DFT results

cubic ZrRu(100)/ferroelectric orthorhombic HfO₂(100)
functional: r2SCAN+rVV10
remark: this method failed a lab check: work of separation
interfacial work of separation: 2.51 J m⁻²

BaTi2O5 in Pnma, F on O's site, site 4c at 0.1 0.25 0.92, in the growth that favours it most
functional: r2SCAN with HSE06 band edges
remark: further charges may be stable
defect formation enthalpy with the Fermi energy at midgap: -1.19 eV

Gd₄Hf₃O₁₂ in P1̄, No. 2
functional: r²SCAN
electron effective mass me* at 11° to [011̄]: 1.6 m_0
me* at 21° from the (010) plane normal: 2.0 m_0
me* (12° from a*): 3.4 m_0

RbInPu₂Br₈ in P2/m, No. 10
functional: r2SCAN+rVV10
net spin moment: 0.00 Bohr magnetons per atom

CaMgIrGe2 in I-4m2
functional: r²SCAN
interband part of Im ε(ω) at a photon energy of 0.5 eV: 59
interband part of Im ε(ω) at a photon energy of 0.75 eV: 39
interband part of Im ε(ω) at a photon energy of 1 eV: 32
interband part of Im ε(ω) at a photon energy of 1.25 eV: 17
interband part of Im ε(ω) at a photon energy of 1.5 eV: 14
interband part of Im ε(ω) at a photon energy of 2 eV: 12

Cs₇AsTe₂ (001) in P2₁/m, No. 11
functional: HSE06, as a correction to r2SCAN+rVV10
surface IP (HSE06, most stable facet): 1.49 eV
surface HSE06 electron affinity: 0.48 eV

MgHg₃S₂Te₂ in R3m, No. 160
functional: vdW-DF2
lowest zone-centre optic mode frequency (negative when imaginary): 16.55 1/cm

MoMn (110) in Cmme, No. 67
functional: r²SCAN
work function Φ: 4.03 eV

LaZnIn₂ in Cmcm, No. 63
functional: r²SCAN
La 5d partial density of states at the Fermi level per eV per La atom: 0.60
La 4f partial density of states at the Fermi level per eV per La atom: 0.089
Zn 3d partial density of states at the Fermi level per eV per Zn atom: 0.008
In 5s partial density of states at the Fermi level per eV per In atom: 0.054
In 5p partial density of states at the Fermi level per eV per In atom: 0.19

GaHfF₇ in P2₁, No. 4
functional: r2SCAN+rVV10
calculated band gap Eg: 7.22 eV

Mg₃ZnO₄ in Pm3̄m, No. 221
functional: HSE06
calculated direct band gap: 5.36 eV

V₂C/3C-SiC(001) Schottky junction
functional: r²SCAN
γ_int: 2.58 J m⁻²